* RuB₂ (ruthenium diboride) (space group Pmmn), holes: r2SCAN + spin-orbit coupling (remark: The undoped crystal's own electrons and holes change the coefficient by 10 μV/K or more up to 10²¹ per cm³ at 300 K, up to 10²¹ at 600 K and up to 10²¹ at 900 K, and the second set's often at heavier doping and lower temperature too. Those values, of which some even have their sign reversed, hang on the overlap, and on giving electrons and holes the same relaxation time. r2SCAN can close a real gap. HSE06 gives these bands no gap) Seebeck coefficient at 900 K (doping 1e+18 per cm³) -3 μV/K, Seebeck coefficient at 900 K (doping 1e+19 per cm³) -3 μV/K, Seebeck coefficient at 900 K (doping 1e+20 per cm³) -2 μV/K, Seebeck coefficient at 900 K (doping 1e+21 per cm³) 0 μV/K
* Zn₂Mg₂Ca₃ (space group C2/m): r2SCAN elastic constant (C44) 27.3 GPa, elastic constant (C55) 14.0 GPa, elastic constant (C66) 24.0 GPa, elastic constant (C15) 3.3 GPa, elastic constant (C25) -2.8 GPa, elastic constant (C35) 0.2 GPa
* CuBi₂SbO₆ (space group P2₁/c), point defect Cu_{Bi}, in the growth environment that most promotes this defect: r2SCAN with HSE06 band edges (remark: further charges may be stable) formation energy with Fermi level in mid gap 0.27 eV
* Sr₆Te₃Se₂S (space group C2/m): r2SCAN+rVV10 and r2SCAN strongest infrared line 137 cm-1, strongest infrared line's intensity 431 km/mol, total infrared intensity 2498 km/mol, highest polar longitudinal frequency 218 cm-1